Simulation summary

r2SCAN with spin-orbit coupling predicts that half-Heusler ScPdBi [F-43m] has a split-off energy of the valence edge in r2SCAN of 0.495 eV, a spin splitting at the valence edge in r2SCAN of 0.000 meV, a spin splitting at the conduction edge in r2SCAN of 27 meV, a Rashba coefficient of the conduction edge in r2SCAN of 0.44 eV Å and a share of the conduction edge's spins on one axis in r2SCAN of 50 %.
r2SCAN with spin-orbit coupling predicts that Be3As2 [I-42d] has a split-off energy of the valence edge in r2SCAN of 0.329 eV, a spin splitting at the valence edge in r2SCAN of 2 meV, a Rashba coefficient of the valence edge in r2SCAN of 0.19 eV Å, a share of the valence edge's spins on one axis in r2SCAN of 50 % and an overall share of the valence edge's spins on one axis in r2SCAN of 50 %.